[PBEsol] InGa2Sb3 (#186): unit-cell volume = 366.6 Å³, number of formula units Z = 2
[PBEsol] IrRuRh3Pt2 (Cm): cell volume = 195.5 Å³, number of formula units Z = 2, volume per atom = 13.97 Å³